* normal spinel Mg2TiO4 (Fd-3m): r²SCAN vibrational free energy (50 K) 76 meV/atom, vibrational free energy (100 K) 76 meV/atom, vibrational free energy (200 K) 71 meV/atom, vibrational free energy (298 K) 59 meV/atom, vibrational free energy (600 K) -10 meV/atom, vibrational free energy (1000 K) -157 meV/atom
* BeGeN2 (Pna2_1, No. 33): r²SCAN vibrational free energy (50 K) 101 meV/atom, vibrational free energy (100 K) 101 meV/atom, vibrational free energy (200 K) 97 meV/atom, vibrational free energy (298 K) 90 meV/atom, vibrational free energy (600 K) 37 meV/atom, vibrational free energy (1000 K) -84 meV/atom
* SmSnF7 (P21/c): r²SCAN vibrational free energy (50 K) 50 meV/atom, vibrational free energy (100 K) 47 meV/atom, vibrational free energy (200 K) 34 meV/atom, vibrational free energy (298 K) 12 meV/atom, vibrational free energy (600 K) -96 meV/atom, vibrational free energy (1000 K) -297 meV/atom
* Al4NiYGe2 (R-3m, No. 166): r²SCAN vibrational free energy (50 K) 41 meV/atom, vibrational free energy (100 K) 39 meV/atom, vibrational free energy (200 K) 25 meV/atom, vibrational free energy (298 K) 2 meV/atom, vibrational free energy (600 K) -110 meV/atom, vibrational free energy (1000 K) -318 meV/atom
* C24H20BRb (I-42m, No. 121): r2SCAN+rVV10 vibrational free energy (50 K) 217 meV/atom, vibrational free energy (100 K) 216 meV/atom, vibrational free energy (200 K) 211 meV/atom, vibrational free energy (298 K) 204 meV/atom, vibrational free energy (600 K) 162 meV/atom, vibrational free energy (1000 K) 72 meV/atom
* AuMnO3 (P2_1/m, No. 11): r2SCAN+U vibrational free energy (50 K) 69 meV/atom, vibrational free energy (100 K) 67 meV/atom, vibrational free energy (200 K) 58 meV/atom, vibrational free energy (298 K) 41 meV/atom, vibrational free energy (600 K) -45 meV/atom, vibrational free energy (1000 K) -214 meV/atom
* LaSiF7 (P2_1/c, No. 14): r²SCAN vibrational free energy (50 K) 63 meV/atom, vibrational free energy (100 K) 60 meV/atom, vibrational free energy (200 K) 49 meV/atom, vibrational free energy (298 K) 30 meV/atom, vibrational free energy (600 K) -64 meV/atom, vibrational free energy (1000 K) -245 meV/atom
* CoCrF6 (P-1): r2SCAN+U vibrational free energy (50 K) 58 meV/atom, vibrational free energy (100 K) 57 meV/atom, vibrational free energy (200 K) 47 meV/atom, vibrational free energy (298 K) 30 meV/atom, vibrational free energy (600 K) -61 meV/atom, vibrational free energy (1000 K) -239 meV/atom
* ScAuBa2O4 (P4/mmm, No. 123): r²SCAN vibrational free energy (50 K) 46 meV/atom, vibrational free energy (100 K) 43 meV/atom, vibrational free energy (200 K) 26 meV/atom, vibrational free energy (298 K) 0.0 meV/atom, vibrational free energy (600 K) -119 meV/atom, vibrational free energy (1000 K) -335 meV/atom
* CrKP2S7 (C2, No. 5): r²SCAN vibrational free energy (50 K) 47 meV/atom, vibrational free energy (100 K) 43 meV/atom, vibrational free energy (200 K) 27 meV/atom, vibrational free energy (298 K) 2 meV/atom, vibrational free energy (600 K) -114 meV/atom, vibrational free energy (1000 K) -326 meV/atom
* PbFe3(PO4)(SO4)(OH)6 (R3m): r2SCAN+U vibrational free energy (50 K) 134 meV/atom, vibrational free energy (100 K) 132 meV/atom, vibrational free energy (200 K) 125 meV/atom, vibrational free energy (298 K) 112 meV/atom, vibrational free energy (600 K) 43 meV/atom, vibrational free energy (1000 K) -95 meV/atom
* La2SrTe4 (I-42d, No. 122): r2SCAN+rVV10 vibrational free energy (50 K) 17 meV/atom, vibrational free energy (100 K) 9 meV/atom, vibrational free energy (200 K) -20 meV/atom, vibrational free energy (298 K) -62 meV/atom, vibrational free energy (600 K) -234 meV/atom, vibrational free energy (1000 K) -523 meV/atom
* AlLaO3 (Cmcm, No. 63): r²SCAN vibrational free energy (50 K) 71 meV/atom, vibrational free energy (100 K) 70 meV/atom, vibrational free energy (200 K) 61 meV/atom, vibrational free energy (298 K) 44 meV/atom, vibrational free energy (600 K) -41 meV/atom, vibrational free energy (1000 K) -208 meV/atom
* VTiCrSe4 (Cm, No. 8): r²SCAN vibrational free energy (50 K) 33 meV/atom, vibrational free energy (100 K) 30 meV/atom, vibrational free energy (200 K) 13 meV/atom, vibrational free energy (298 K) -15 meV/atom, vibrational free energy (600 K) -143 meV/atom, vibrational free energy (1000 K) -371 meV/atom
* KO3 (I4/mcm, No. 140): r²SCAN vibrational free energy (50 K) 57 meV/atom, vibrational free energy (100 K) 53 meV/atom, vibrational free energy (200 K) 35 meV/atom, vibrational free energy (298 K) 8 meV/atom, vibrational free energy (600 K) -113 meV/atom, vibrational free energy (1000 K) -329 meV/atom
* HoNa3Cl6 (P2_1/c, No. 14): r2SCAN+rVV10 vibrational free energy (50 K) 26 meV/atom, vibrational free energy (100 K) 20 meV/atom, vibrational free energy (200 K) -3 meV/atom, vibrational free energy (298 K) -38 meV/atom, vibrational free energy (600 K) -187 meV/atom, vibrational free energy (1000 K) -445 meV/atom